DFT results

Cd2BeO3 (#29) by PET-MAD, harmonic, at constant volume, on a structure that the potential relaxed and DFT didn't -> harmonic heat capacity at 298 K by a learned potential 114.6 J/(mol K)
Sr3AgPtO6 (R-3c) by r²SCAN -> heat capacity at constant volume (50 K) 55 J/(mol K), heat capacity at constant volume (100 K) 123 J/(mol K), heat capacity at constant volume (200 K) 199 J/(mol K), heat capacity at constant volume (298 K) 232 J/(mol K), heat capacity at constant volume (600 K) 262 J/(mol K), heat capacity at constant volume (1000 K) 270 J/(mol K)
Ta5Mo (#164) by PBEsol+DMFT -> Sommerfeld coefficient 15.636 mJ/(mol K²)
Y3Ru2Au (#123) by PBEsol+DMFT -> Sommerfeld coefficient 9.006 mJ/(mol K²)